DFT results

r2SCAN+rVV10 predicts that Hg3Na16Te8 [No. 160] has a magnetic moment of 0.00 μB/formula unit.
LDA predicts that SnNiMn [No. 216] has a total magnetic moment per formula unit of 3.06 μB.